Calculated properties

Task: estimate the DFT (r2SCAN) result for CdTe [Cmc2₁, no. 36].
Answer: volume of the conventional unit cell (Z = 4) 282.3 Å³

Q: What does hybrid DFT (HSE06) give for FePb [Cmmm]?
A: The volume of the unit cell is 258.8 Å³ and the number of formula units Z is 6.

Task: estimate the DFT-PBEsol result for HfScRu [Pmmm, no. 47].
Answer: unit cell volume 218.0 Å³, number of formula units Z 4 and volume per atom 18.16 Å³

Q: What does DFT (r2SCAN) give for Rb2NbMnF6 [Fm-3m]?
A: The conventional cell volume is 639.1 Å³ and the number of atoms in the cell is 40.

Q: What does DFT-PBEsol give for Ba₂CoO₃ [Immm, no. 71]?
A: The unit cell volume is 193.5 Å³, the number of formula units Z is 2 and the volume per atom is 16.12 Å³.

Task: estimate the vdW-DF-C09 result for MoV3O8 [Cm].
Answer: unit cell volume 271.9 Å³ and number of formula units Z 2

Task: estimate the rMS-RPBEl result for TiIrPt₂ [P4/mmm, no. 123].
Answer: volume of the conventional unit cell (Z = 1) 58.26 Å³ and volume per atom 14.57 Å³

Q: What does DFT-PBEsol give for Hf₂N₂O [Cmc2₁, no. 36]?
A: The cell volume is 397.3 Å³ and the number of formula units Z is 4.

Q: What does hybrid DFT (HSE06) give for PtPdCo₂Ni₂ [Imm2, no. 44]?
A: The conventional cell volume (12 atoms) is 156.9 Å³.

Task: estimate the r²SCAN+rVV10 result for Ga₂AmSe₄ [Cccm, no. 66].
Answer: cell volume V (Z = 4) 715.7 Å³

Q: What does DFT (r2SCAN) give for Mg₂Mn₅Se₂Te₅ [R3m, no. 160] (remark: not the ground state)?
A: The cell volume V (hexagonal axes, Z = 3) is 1287 Å³.

Q: What does DFT-PBE give for TaTiAl₈ [P2/m, no. 10]?
A: The unit cell volume is 168.4 Å³ and the number of atoms in the cell is 10.